{"formula": "CdSiAsP", "sg": "Cc", "xc": "HSE06+SOC", "undoped conductivity over relaxation time (900 K) [×10¹⁸ per Ω m s]": 5.9e-05}
{"formula": "SnCdAg2Se2S2", "sg": "Fmm2", "xc": "r2SCAN+SOC", "remark": "The undoped crystal's own electrons and holes change the coefficient by 10 μV/K or more up to 10¹⁹ per cm³ at 600 K and up to 10²⁰ at 900 K, and the second set's often at heavier doping and lower temperature too. Those values, of which some even have their sign reversed, hang on the gap, and on giving electrons and holes the same relaxation time. r2SCAN usually makes a gap too narrow. HSE06 gives these bands a gap of 0.91 eV", "undoped conductivity over relaxation time (a, 300 K) [×10¹⁸ per Ω m s]": 0.0028, "undoped conductivity over relaxation time (a, 600 K) [×10¹⁸ per Ω m s]": 0.19, "undoped conductivity over relaxation time (a, 900 K) [×10¹⁸ per Ω m s]": 0.97, "undoped conductivity over relaxation time (b, 300 K) [×10¹⁸ per Ω m s]": 0.0019, "undoped conductivity over relaxation time (b, 600 K) [×10¹⁸ per Ω m s]": 0.15, "undoped conductivity over relaxation time (b, 900 K) [×10¹⁸ per Ω m s]": 0.78}
{"formula": "SmAuSn", "sg": "P63mc", "xc": "r2SCAN+SOC", "remark": "The undoped crystal's own electrons and holes change the coefficient by 10 μV/K or more up to 10²⁰ per cm³ at 300 K, up to 10²⁰ at 600 K and up to 10²⁰ at 900 K, and the second set's often at heavier doping and lower temperature too. Those values, of which some even have their sign reversed, hang on the overlap, and on giving electrons and holes the same relaxation time. r2SCAN can close a real gap. In the DFT code and without spin-orbit coupling, HSE06 gives these bands no gap", "undoped conductivity over relaxation time (a, 300 K) [×10¹⁸ per Ω m s]": 52, "undoped conductivity over relaxation time (a, 600 K) [×10¹⁸ per Ω m s]": 56, "undoped conductivity over relaxation time (a, 900 K) [×10¹⁸ per Ω m s]": 61, "undoped conductivity over relaxation time (c, 300 K) [×10¹⁸ per Ω m s]": 18, "undoped conductivity over relaxation time (c, 600 K) [×10¹⁸ per Ω m s]": 21, "undoped conductivity over relaxation time (c, 900 K) [×10¹⁸ per Ω m s]": 24}
{"formula": "In3SbS6", "sg": "P21/m", "xc": "r2SCAN+SOC", "undoped conductivity over relaxation time (best conducting, 900 K) [×10¹⁸ per Ω m s]": 0.00027, "undoped conductivity over relaxation time (second, 900 K) [×10¹⁸ per Ω m s]": 9.3e-05, "undoped conductivity over relaxation time (third, 900 K) [×10¹⁸ per Ω m s]": 8.7e-05}